Calculated properties

DFT (r2SCAN) gives Hf₃Pd₃Al₂(11-22) surface [P6₃/mcm] an electron work function of 4.09 eV.
DFT (r2SCAN) predicts that V7S8 [C2] has a Fermi-level density of states of 0.78 per eV per atom.
DFT (r2SCAN) predicts that CuScS₂ [I-42d] (+1.12% shear strain between [001] and [110]) (remark: without LO-TO splitting) has a maximum zone-center phonon frequency (no LO-TO splitting) of 364 cm^-1.
a photovoltaic cell's simulation (drift-diffusion from r2SCAN+rVV10 and HSE06, with an input set by hand) predicts that chalcopyrite CuAlSe₂ [I-42d] (light: 450, lifetime: 1, gap: HSE06, bands: semilocal, shift: 0.34) (remark: with an input set by hand) has a monochromatic cell efficiency η at 450 nm of 55.1 %, a Voc (450 nm laser) of 2.15 V, a short-circuit responsivity under a 450 nm laser of 318 mA/W and a fill factor (FF) under a 450 nm laser of 81 %.
DFT (r2SCAN) predicts that Cs₈HfMo₆O₂₄ [C2/m] has a heat of formation of -2.39 eV atom⁻¹.
hybrid DFT (HSE06) predicts that MnFeAu₄Pd₃ [P1] has an electronic DOS in a window of about ±0.4 eV centered on the Fermi energy of 0.288 states/eV per atom, a spin polarisation of the electronic states near the Fermi level of -15.44 % and a largest atomic spin magnetic moment of 4.514 μ_B.
DFT-PBEsol predicts that Ta₂MoO₈ [Cmm2] has a mh* (harmonic average over directions) of 2.395 mₑ.
r2SCAN+rVV10 shifted to the HSE06 gap predicts that CdH2SeBr2 [Cmc21] has a long-wavelength refractive index of 1.96, a high-frequency dielectric constant ε∞ of 3.86, a RI at 589 nm of 2.02, a zero-frequency electronic birefringence Δn(0) of 0.089, a Δn at 589 nm of 0.095 and a V-number of 23.
r2SCAN+U shifted to the HSE06 gap predicts that VP₂O₇ [P2₁/c] has a long-wavelength refractive index of 1.83, a high-frequency dielectric constant ε∞ of 3.34, a RI at 589 nm of 1.90, a zero-frequency electronic birefringence Δn(0) of 0.105, a Δn at 589 nm of 0.129 and an absorption threshold for vertical transitions at α = 1 μm⁻¹ of 2.84 eV.
r2SCAN+DMFT at 600 K with a fixed double counting gives Ta₆Fe₇ [R-3m] a magnetic-ion contribution to the states at the poorer edge of the DMFT gap (0 if there is no gap or a wide band sets it) of 0.00 %.
DFT (r2SCAN) predicts that SrPt₁₂B₆ [R-3m] has a Vzz(Sr) of -2.04 ×10²¹ V/m², a (Vxx − Vyy)/Vzz at the Sr site of 0.00, a Sr quadrupolar coupling constant CQ (absolute value) of 15.0 MHz, a highest pure quadrupole resonance frequency of strontium of 2.50 MHz, a Vzz(B) of 1.77 ×10²¹ V/m² and a (Vxx − Vyy)/Vzz at the B site of 0.00.
r2SCAN with spin–orbit coupling gives holes in PbUO₄ [Pbcm] a maximum PF/τ at 300 K of 4.1 ×10¹⁰ W/(m K² s), a maximum PF/τ at 600 K of 10 ×10¹⁰ W/(m K² s) and a maximum PF/τ at 900 K of 16 ×10¹⁰ W/(m K² s).